{"formula": "amorphous Al65Ta28Hf7 oxide", "xc": "r²SCAN with HSE06's shift", "remark": "a learned potential made the glass", "calculated optical band gap Eg from the Tauc plot [eV]": 5.012, "n at 633 nm": 1.819}
{"formula": "silver tantalate", "sg": "R3̄c, rhombohedral", "case": "Ag_Ta", "xc": "hybrid DFT (HSE06)", "charge-state transition level (2+/2-) referenced to the VBM [eV]": 0.58, "charge-state transition level (2+/2-) under the CBM [eV]": 2.80, "charge-state transition level (2-/3-) referenced to the VBM [eV]": 1.06, "charge-state transition level (2-/3-) under the CBM [eV]": 2.32, "charge-state transition level (3-/4-) referenced to the VBM [eV]": 2.00, "charge-state transition level (3-/4-) under the CBM [eV]": 1.38}
{"formula": "indium gallium zinc oxide", "sg": "R3m, rhombohedral", "case": "Co_In, at the allowed chemical potentials that minimize its formation energy", "xc": "r²SCAN with HSE06 band edges", "defect formation energy ΔHD,q (q = +3, EF = EV) [eV]": 0.85, "defect formation energy ΔHD,q (q = +1, EF = EV) [eV]": -0.03, "defect formation energy ΔHD,q (q = 0, EF = EV) [eV]": 1.13, "defect formation energy ΔHD,q (q = -1, EF = EV) [eV]": 3.73}
{"formula": "Mg2Sc2Au3Zn", "sg": "P-4m2", "xc": "DFT (PBEsol)", "volume [Å^3/atom]": 17.8}
{"formula": "Sr2Au3Ga4Sb", "sg": "P-4m2", "xc": "DFT (r2SCAN)", "Sr 4d contribution to N(EF) in states per eV per Sr atom": 0.35, "Au 5d contribution to N(EF) in states per eV per Au atom": 0.080, "Ga 4s contribution to N(EF) in states per eV per Ga atom": 0.048, "Ga 4p contribution to N(EF) in states per eV per Ga atom": 0.35, "Sb 5s contribution to N(EF) in states per eV per Sb atom": 0.037, "Sb 5p contribution to N(EF) in states per eV per Sb atom": 0.25}
{"formula": "4H-silicon carbide", "sg": "P6₃mc, hexagonal", "case": "vanadium substituting for carbon, 2a (0, 0, 0.19)", "xc": "hybrid DFT (HSE06)", "emission linewidth at 300 K for hole capture by the 0 charge state [eV]": 0.39}
{"formula": "MnCo4Ga3", "sg": "Pmmm", "xc": "DFT (r2SCAN)", "shear modulus G [GPa]": 94.3, "tensile modulus [GPa]": 239, "Poisson's ratio (μ)": 0.27, "crystallographic density Dx [g/cm3]": 8.83, "bulk modulus B [GPa]": 169, "AU": 0.98}
{"formula": "Si₂TeS", "sg": "Cc, monoclinic", "case": "temperature: 300", "xc": "r²SCAN+rVV10", "max. principal κL (300 K, BTE, r2SCAN) [W/mK]": 6.02, "average LTC at 300 K excluding isotope scattering, from r2SCAN Boltzmann transport calculations [W/mK]": 4.01, "four-phonon scattering rate of heat-carrying phonons normalized to their total rate at 300 K (Boltzmann equation, r2SCAN functional) [%]": 10.8, "phonon mean free path at 50% cumulative lattice thermal conductivity at 300 K (BTE, r2SCAN) [nm]": 14.5, "lattice contribution to the thermal conductivity along a at 300 K (Boltzmann transport, r2SCAN functional) [W/mK]": 6.02, "b-axis lattice thermal conductivity at 300 K from the Boltzmann transport equation with r2SCAN [W/mK]": 5.13}